triclinic lithium iron phosphate hydroxide in #2 | r2SCAN+U | distance to the convex hull 0.0 meV per atom | ρ_calc 3.31 g/cc [lab value: density 3.288 g/cm³ (tavorite)]